When pyrite-type PdN<sub>2</sub> is calculated with HSE06 with spin–orbit coupling, the S (undoped, 300 K) is 10 μV K⁻¹, the S (undoped, 600 K) is 6 μV K⁻¹ and the S (undoped, 900 K) is 5 μV K⁻¹.

We ran r2SCAN with spin–orbit coupling on Sr<sub>5</sub>BaTe<sub>6</sub> (C2/m) and found that its S (undoped, 900 K) is -307 μV K⁻¹.

We ran r2SCAN with spin–orbit coupling on 1T-PtSe2 (P-3m1) (remark: The undoped crystal's own electrons and holes change the coefficient by 10 μV/K or more up to 10²⁰ per cm³ at 300 K, up to 10²⁰ at 600 K and up to 10²¹ at 900 K, and the second set's often at heavier doping and lower temperature too. Those values, of which some even have their sign reversed, hang on the overlap, and on giving electrons and holes the same relaxation time. r2SCAN can close a real gap. HSE06 gives these bands no gap) and found that its undoped a-axis Seebeck coefficient at 300 K is -64 μV K⁻¹, its undoped a-axis Seebeck coefficient at 600 K is -88 μV K⁻¹, its undoped a-axis Seebeck coefficient at 900 K is -80 μV K⁻¹, its Seebeck coefficient along c at zero doping and T = 300 K is -45 μV K⁻¹, its Seebeck coefficient along c at zero doping and T = 600 K is -75 μV K⁻¹ and its Seebeck coefficient along c at zero doping and T = 900 K is -82 μV K⁻¹.

When Pd<sub>2</sub>As (Cmc2<sub>1</sub>) is calculated with HSE06 with spin–orbit coupling, the undoped a-axis Seebeck coefficient at 300 K is -7 μV K⁻¹, the undoped a-axis Seebeck coefficient at 600 K is -6 μV K⁻¹, the undoped a-axis Seebeck coefficient at 900 K is -2 μV K⁻¹, the intrinsic Seebeck coefficient along the b axis at 300 K is -2 μV K⁻¹, the intrinsic Seebeck coefficient along the b axis at 600 K is 1 μV K⁻¹ and the intrinsic Seebeck coefficient along the b axis at 900 K is 6 μV K⁻¹.

When Ag<sub>5</sub>PO<sub>4</sub>F<sub>2</sub> (Amm2) is calculated with HSE06 with spin–orbit coupling, the S (undoped, 900 K) is -465 μV K⁻¹.

We ran r2SCAN with spin–orbit coupling on Ga<sub>4</sub>HgP<sub>4</sub>Se (R3m) (remark: The undoped crystal's own electrons and holes change the coefficient by 10 μV/K or more up to 10¹⁸ per cm³ at 900 K, and the second set's often at heavier doping and lower temperature too. Those values hang on the gap, and on giving electrons and holes the same relaxation time. r2SCAN usually makes a gap too narrow. HSE06 gives these bands a gap of 1.53 eV) and found that its S (undoped, 600 K) is -757 μV K⁻¹ and its S (undoped, 900 K) is -558 μV K⁻¹.

We ran r2SCAN with spin–orbit coupling on Ga<sub>2</sub>Cu<sub>2</sub>SeS<sub>3</sub> (C2) (remark: The undoped crystal's own electrons and holes change the coefficient by 10 μV/K or more up to 10¹⁸ per cm³ at 900 K, and the second set's often at heavier doping and lower temperature too. Those values hang on the gap, and on giving electrons and holes the same relaxation time. r2SCAN usually makes a gap too narrow. HSE06 gives these bands a gap of 1.93 eV) and found that its Seebeck coefficient along the maximum-conductivity direction at zero doping and T = 600 K is -515 μV K⁻¹, its Seebeck coefficient along the maximum-conductivity direction at zero doping and T = 900 K is -376 μV K⁻¹, its S (undoped, second-best conducting axis, 600 K) is -649 μV K⁻¹, its S (undoped, second-best conducting axis, 900 K) is -428 μV K⁻¹, its thermoelectric power of the undoped crystal along its least conducting principal axis at 600 K is -732 μV K⁻¹ and its thermoelectric power of the undoped crystal along its least conducting principal axis at 900 K is -461 μV K⁻¹.

We ran r2SCAN with spin–orbit coupling on BiSr<sub>2</sub> (I4/mmm) (remark: The undoped crystal's own electrons and holes change the coefficient by 10 μV/K or more up to 10²⁰ per cm³ at 300 K, up to 10²¹ at 600 K and up to 10²¹ at 900 K, and the second set's often at heavier doping and lower temperature too. Those values, of which some even have their sign reversed, hang on the overlap, and on giving electrons and holes the same relaxation time. r2SCAN can close a real gap. HSE06 gives these bands no gap) and found that its S (undoped, 600 K) is 2 μV K⁻¹ and its S (undoped, 900 K) is -12 μV K⁻¹.

We ran HSE06 with spin–orbit coupling on GaGeS (R-3m) and found that its S (undoped, 600 K) is -134 μV K⁻¹ and its S (undoped, 900 K) is -103 μV K⁻¹.

When CdSbP (C2) is calculated with HSE06 with spin–orbit coupling, the Seebeck coefficient along the maximum-conductivity direction at zero doping and T = 600 K is 411 μV K⁻¹, the Seebeck coefficient along the maximum-conductivity direction at zero doping and T = 900 K is 228 μV K⁻¹, the S (undoped, second-best conducting axis, 600 K) is -330 μV K⁻¹, the S (undoped, second-best conducting axis, 900 K) is -199 μV K⁻¹, the thermoelectric power of the undoped crystal along its least conducting principal axis at 600 K is -632 μV K⁻¹ and the thermoelectric power of the undoped crystal along its least conducting principal axis at 900 K is -435 μV K⁻¹.

When Mg<sub>2</sub>BaSb<sub>2</sub> (P-3m1) is calculated with r2SCAN with spin–orbit coupling (remark: The undoped crystal's own electrons and holes change the coefficient by 10 μV/K or more up to 10¹⁸ per cm³ at 900 K, and the second set's often at heavier doping and lower temperature too. Those values hang on the gap, and on giving electrons and holes the same relaxation time. r2SCAN usually makes a gap too narrow. HSE06 gives these bands a gap of 1.14 eV), the S (undoped, 600 K) is -136 μV K⁻¹ and the S (undoped, 900 K) is -116 μV K⁻¹.

When BiAsS3 (Pnma) is calculated with r2SCAN with spin–orbit coupling (remark: The undoped crystal's own electrons and holes change the coefficient by 10 μV/K or more up to 10¹⁹ per cm³ at 900 K, and the second set's often at heavier doping and lower temperature too. Those values hang on the gap, and on giving electrons and holes the same relaxation time. r2SCAN usually makes a gap too narrow. HSE06 gives these bands a gap of 1.29 eV), the undoped a-axis Seebeck coefficient at 600 K is -295 μV K⁻¹, the intrinsic Seebeck coefficient along the b axis at 600 K is -674 μV K⁻¹, the intrinsic Seebeck coefficient along the b axis at 900 K is -462 μV K⁻¹, the Seebeck coefficient along c at zero doping and T = 600 K is 565 μV K⁻¹ and the Seebeck coefficient along c at zero doping and T = 900 K is 391 μV K⁻¹.

We ran r2SCAN with spin–orbit coupling on Cd<sub>4</sub>Te<sub>2</sub>SeS (I-42m) (remark: The undoped crystal's own electrons and holes change the coefficient by 10 μV/K or more up to 10¹⁸ per cm³ at 900 K, and the second set's often at heavier doping and lower temperature too. Those values hang on the gap, and on giving electrons and holes the same relaxation time. r2SCAN usually makes a gap too narrow. HSE06 gives these bands a gap of 1.16 eV) and found that its undoped a-axis Seebeck coefficient at 600 K is -445 μV K⁻¹, its undoped a-axis Seebeck coefficient at 900 K is -301 μV K⁻¹, its Seebeck coefficient along c at zero doping and T = 600 K is -544 μV K⁻¹ and its Seebeck coefficient along c at zero doping and T = 900 K is -370 μV K⁻¹.

When Ca<sub>2</sub>N<sub>2</sub>F (C2/c) is calculated with r2SCAN with spin–orbit coupling (remark: The undoped crystal's own electrons and holes change the coefficient by 10 μV/K or more up to 10²¹ per cm³ at 300 K, up to 10²¹ at 600 K and up to 10²¹ at 900 K, and the second set's often at heavier doping and lower temperature too. Those values, of which some even have their sign reversed, hang on the overlap, and on giving electrons and holes the same relaxation time. r2SCAN can close a real gap. HSE06 gives these bands no gap), the thermoelectric power of the undoped crystal along its least conducting principal axis at 300 K is 2 μV K⁻¹, the thermoelectric power of the undoped crystal along its least conducting principal axis at 600 K is 1 μV K⁻¹ and the thermoelectric power of the undoped crystal along its least conducting principal axis at 900 K is 2 μV K⁻¹.

We ran HSE06 with spin–orbit coupling on RbC<sub>8</sub> (Fddd) and found that its S (undoped, 300 K) is -5 μV K⁻¹, its S (undoped, 600 K) is -11 μV K⁻¹ and its S (undoped, 900 K) is -16 μV K⁻¹.

When Sn<sub>2</sub>HgMgAs<sub>4</sub> (I-4) is calculated with HSE06 with spin–orbit coupling, the undoped a-axis Seebeck coefficient at 300 K is -565 μV K⁻¹, the undoped a-axis Seebeck coefficient at 600 K is -274 μV K⁻¹, the undoped a-axis Seebeck coefficient at 900 K is -178 μV K⁻¹, the Seebeck coefficient along c at zero doping and T = 300 K is -548 μV K⁻¹, the Seebeck coefficient along c at zero doping and T = 600 K is -264 μV K⁻¹ and the Seebeck coefficient along c at zero doping and T = 900 K is -167 μV K⁻¹.

When GaAuMg<sub>2</sub>Se<sub>4</sub> (I-42m) is calculated with r2SCAN with spin–orbit coupling (remark: The undoped crystal's own electrons and holes change the coefficient by 10 μV/K or more up to 10¹⁸ per cm³ at 900 K, and the second set's often at heavier doping and lower temperature too. Those values hang on the gap, and on giving electrons and holes the same relaxation time. r2SCAN usually makes a gap too narrow. HSE06 gives these bands a gap of 1.85 eV), the S (undoped, 900 K) is -633 μV K⁻¹.

We ran r2SCAN with spin–orbit coupling on Th<sub>2</sub>N<sub>2</sub>Te (I4/mmm) and found that its undoped a-axis Seebeck coefficient at 900 K is 587 μV K⁻¹ and its Seebeck coefficient along c at zero doping and T = 900 K is 814 μV K⁻¹.

We ran r2SCAN with spin–orbit coupling on AgYTe<sub>2</sub> (P-42<sub>1</sub>m) (remark: The undoped crystal's own electrons and holes change the coefficient by 10 μV/K or more up to 10¹⁸ per cm³ at 900 K, and the second set's often at heavier doping and lower temperature too. Those values hang on the gap, and on giving electrons and holes the same relaxation time. r2SCAN usually makes a gap too narrow. HSE06 gives these bands a gap of 1.38 eV) and found that its undoped a-axis Seebeck coefficient at 600 K is 352 μV K⁻¹, its undoped a-axis Seebeck coefficient at 900 K is 256 μV K⁻¹, its Seebeck coefficient along c at zero doping and T = 600 K is -150 μV K⁻¹ and its Seebeck coefficient along c at zero doping and T = 900 K is -165 μV K⁻¹.

We ran r2SCAN with spin–orbit coupling on AlAsS<sub>3</sub> (C2/m) (remark: The undoped crystal's own electrons and holes change the coefficient by 10 μV/K or more up to 10¹⁸ per cm³ at 900 K, and the second set's often at heavier doping and lower temperature too. Those values hang on the gap, and on giving electrons and holes the same relaxation time. r2SCAN usually makes a gap too narrow. HSE06 gives these bands a gap of 1.98 eV) and found that its S (undoped, 900 K) is -505 μV K⁻¹.

When ReNCl<sub>4</sub> (I4) is calculated with r2SCAN with spin–orbit coupling (remark: The undoped crystal's own electrons and holes change the coefficient by 10 μV/K or more up to 10¹⁹ per cm³ at 900 K, and the second set's often at heavier doping and lower temperature too. Those values hang on the gap, and on giving electrons and holes the same relaxation time. r2SCAN usually makes a gap too narrow. HSE06 gives these bands a gap of 1.87 eV), the S (undoped, 900 K) is 35 μV K⁻¹.

We ran HSE06 on Pt<sub>3</sub>PrB (P4mm) and found that its S (undoped, 300 K) is 0 μV K⁻¹, its S (undoped, 600 K) is 1 μV K⁻¹ and its S (undoped, 900 K) is 1 μV K⁻¹.

We ran r2SCAN with spin–orbit coupling on Sr<sub>3</sub>SiO (Pnma) (remark: The undoped crystal's own electrons and holes change the coefficient by 10 μV/K or more up to 10¹⁸ per cm³ at 600 K and up to 10¹⁹ at 900 K, and the second set's often at heavier doping and lower temperature too. Those values hang on the gap, and on giving electrons and holes the same relaxation time. r2SCAN usually makes a gap too narrow. HSE06 gives these bands a gap of 0.71 eV) and found that its undoped a-axis Seebeck coefficient at 300 K is 133 μV K⁻¹, its undoped a-axis Seebeck coefficient at 600 K is 54 μV K⁻¹, its undoped a-axis Seebeck coefficient at 900 K is 16 μV K⁻¹, its intrinsic Seebeck coefficient along the b axis at 300 K is -331 μV K⁻¹, its intrinsic Seebeck coefficient along the b axis at 600 K is -79 μV K⁻¹ and its intrinsic Seebeck coefficient along the b axis at 900 K is -43 μV K⁻¹.

When Ag2GeS3 (Cc) is calculated with HSE06 with spin–orbit coupling, the Seebeck coefficient along the maximum-conductivity direction at zero doping and T = 900 K is -630 μV K⁻¹, the S (undoped, second-best conducting axis, 900 K) is -724 μV K⁻¹ and the thermoelectric power of the undoped crystal along its least conducting principal axis at 900 K is -771 μV K⁻¹.